Simulation summary

Ru2Rh9Pt (space group P4/mmm) was studied in r2SCAN meta-GGA (remark: metallic, and in good metals electrons carry most of the heat), where its bulk-to-shear modulus ratio equals 1.74, its longitudinal sound velocity equals 6.22 km s⁻¹, its shear sound velocity equals 3.55 km s⁻¹, its average speed of sound equals 3.94 km s⁻¹, its Debye temperature (ΘD) equals 489 K and its glass limit of κ_lat equals 1.3 W m-1 K-1.
Cu9ZnGa2 (space group P4/mmm) was studied in r2SCAN meta-GGA (remark: metallic, and in good metals electrons carry most of the heat), where its bulk-to-shear modulus ratio equals 3.20, its longitudinal sound velocity equals 4.87 km s⁻¹, its shear sound velocity equals 2.29 km s⁻¹, its average speed of sound equals 2.57 km s⁻¹, its Debye temperature (ΘD) equals 334 K and its glass limit of κ_lat equals 1.0 W m-1 K-1.